Simulation summary

r²SCAN predicts that tetragonal HfNbIr₆ in P4/mmm, No. 123 has a per-atom electron population of the occupied Hf(5d) states of 3.1, a normalized first moment of the occupied Hf 5d projected density of states about EF of -3.47 eV, a per-atom electron population of the occupied Nb(4d) states of 4.1, a normalized first moment of the occupied Nb 4d projected density of states about EF of -3.55 eV, a per-atom electron population of the occupied Ir(5d) states of 7.9 and a normalized first moment of the occupied Ir 5d projected density of states about EF of -3.30 eV.

GGA-PBEsol predicts that tetragonal Fe₂ZnSi in P4/mmm, No. 123 (+1.5% [001] uniaxial strain) has an average Poisson strain of -0.495 %.

HSE gives Li diffusing interstitially in cubic Y₃Al₅O₁₂ in Ia3̄d, No. 230 (garnet, charge state +1) an Em (3D) of 0.27 eV.

r²SCAN gives trigonal Ba₃OS₂ in P3̄m1, No. 164 a me* of 0.47 m0.

r²SCAN gives tetragonal CeIrSi₃ in I4mm, No. 107 a K0 of 129 GPa.

r²SCAN+rVV10 predicts that monoclinic RbCl₅ in Cm, No. 8 has a hole effective mass along a of 1.5 m0, a hole mass along the b-axis of 2.4 m0 and an effective mass of holes along c* of 11 m0.

r²SCAN predicts that hexagonal Ca₃Ga₄Ge₂ in P6̄2m, No. 189 has an average net Bader charge per Ca atom of 1.35 e, an average net Bader charge per Ga atom of -0.34 e and an average net Bader charge per Ge atom of -1.34 e.

r²SCAN+rVV10 with HSE06 band edges predicts that a Fe dopant on a Sn site in CdSnP₂ chalcopyrite (at the allowed chemical potentials that minimize its formation energy) has an energy of formation for net charge +2 with the electron chemical potential at the VBM of 2.54 eV, an energy of formation for net charge +1 with the electron chemical potential at the VBM of 2.19 eV, an energy of formation for net charge 0 with the electron chemical potential at the VBM of 2.34 eV, an energy of formation for net charge -1 with the electron chemical potential at the VBM of 2.52 eV, an energy of formation for net charge -2 with the electron chemical potential at the VBM of 3.77 eV and an energy of formation for net charge -3 with the electron chemical potential at the VBM of 5.84 eV.